* PdSn4 with Ag on 1 of 4 Pd sites and Pb on 2 of 16 Sn sites: r2SCAN meta-GGA volume change on forming from the elements -2.03 %, heat of formation -0.1662 eV/atom, energy above competing phases 0.0234 eV/atom
* Ni₃In₇ with 2/6 substitution of Ni atoms by Cu and 6/14 substitution of In atoms by Bi: r2SCAN meta-GGA (remark: it fails the test of stability) volume change on forming from the elements -7.68 %, heat of formation 0.0123 eV/atom, energy above competing phases 0.13 eV/atom
* Cu₅Zn₈ phase: r2SCAN meta-GGA volume change on forming from the elements -3.48 %, heat of formation -156 kJ/mol, energy above competing phases -52 kJ/mol, Young's modulus 192 GPa, bulk modulus 126 GPa, shear modulus 77 GPa
* Fe₃Ga₄ phase: r2SCAN meta-GGA volume change on forming from the elements -14.2 %, heat of formation -73.5 kJ/mol, energy above competing phases 1.54 kJ/mol, Young's modulus 157 GPa, bulk modulus 118 GPa, shear modulus 62 GPa
* CoSb₃ with 2/8 substitution of Co atoms by Pd: r2SCAN meta-GGA volume change on forming from the elements -9.51 %, heat of formation -0.163 eV/atom, energy above competing phases 0.016 eV/atom
* Cu7In3 with Pt on 14 of 28 Cu sites: r2SCAN meta-GGA volume change on forming from the elements -8.56 %, heat of formation -0.366 eV/atom, energy above competing phases 0.027 eV/atom
* CuGa₂ with 1/7 substitution of Cu atoms by Zn and 3/14 substitution of Ga atoms by Sb: r2SCAN meta-GGA (remark: it fails the test of stability) volume change on forming from the elements -4.29 %, heat of formation 0.00736 eV/atom, energy above competing phases 0.13 eV/atom
* CuAl phase: r2SCAN meta-GGA volume change on forming from the elements 0.0821 %, heat of formation -46.0 kJ/mol, energy above competing phases -6.4 kJ/mol, Young's modulus 196 GPa, bulk modulus 127 GPa, shear modulus 79 GPa
* NiAl with Pb on 5 of 10 Al sites: r2SCAN meta-GGA (remark: it fails the test of stability) volume change on forming from the elements -4.48 %, heat of formation -0.147 eV/atom, energy above competing phases 0.24 eV/atom
* Ni2In with Al on 4 of 8 In sites: r2SCAN meta-GGA (remark: it fails the test of stability) volume change on forming from the elements -12.2 %, heat of formation -0.276 eV/atom, energy above competing phases 0.082 eV/atom
* Ni₃Ga₄ with 12/24 substitution of Ni atoms by Cu and 16/32 substitution of Ga atoms by Al: r2SCAN meta-GGA volume change on forming from the elements -8.41 %, heat of formation -0.340 eV/atom, energy above competing phases 0.033 eV/atom
* Cu₉In₄ with 11/36 substitution of Cu atoms by Pd and 8/16 substitution of In atoms by Bi: r2SCAN meta-GGA (remark: it fails the test of stability) volume change on forming from the elements -11.1 %, heat of formation -0.0937 eV/atom, energy above competing phases 0.12 eV/atom
* Cu5Zn8 with Fe on 2 of 10 Cu sites: r2SCAN meta-GGA volume change on forming from the elements -2.49 %, heat of formation -0.0558 eV/atom, energy above competing phases 0.045 eV/atom
* AuIn₂ with 1/14 substitution of In atoms by Sn: r2SCAN meta-GGA volume change on forming from the elements 1.59 %, heat of formation -0.301 eV/atom, energy above competing phases 0.00101 eV/atom
* AgIn2: r2SCAN meta-GGA volume change on forming from the elements -3.84 %, heat of formation -12.63 kJ/mol, energy above competing phases -4.83 kJ/mol
* CuGa₂ with 1/7 substitution of Cu atoms by Ag: r2SCAN meta-GGA volume change on forming from the elements -7.62 %, heat of formation -0.0518 eV/atom, energy above competing phases 0.016 eV/atom